Simulation summary

| Compound | Space group | Method | Cell volume (20 atoms) [Å³] | Volume per atom [Å³] |
|---|---|---|---|---|
| NiLaO3 | Imma, #74 | SevenNet-0 (machine-learned potential) | 234.6 | 11.73 |